DFT results

According to r2SCAN+U, SrCaMnGaO5 in C2, monoclinic has a single-crystal elastic constant C11 of 204 GPa, a single-crystal elastic constant C12 of 90.0 GPa, a single-crystal elastic constant C13 of 102 GPa, a single-crystal elastic constant C22 of 231 GPa, a single-crystal elastic constant C23 of 76.1 GPa and a single-crystal elastic constant C33 of 217 GPa.
At the r2SCAN level, half-Heusler FeZrTe shows a single-crystal elastic constant C11 of 301 GPa, a single-crystal elastic constant C12 of 70.9 GPa and a single-crystal elastic constant C44 of 64.9 GPa.